Within HSE06 hybrid DFT, CaRhN (#131) is found to have a density of states within about 0.4 eV of the Fermi energy of 0.279 states/eV per atom.

Mo substituting for Zr in 1T-ZrTe2 (P-3m1) (1 in 9) was studied in OFR2 (remark: doubtful: a missing or small moment may come from starting with too little spin, or none), where its density of states within about 0.4 eV of the Fermi energy equals 0.438 states/eV per atom, its total magnetization of the cell equals 0.000 μB and its max. atomic spin moment m$_{s}$ equals 0.000 μB.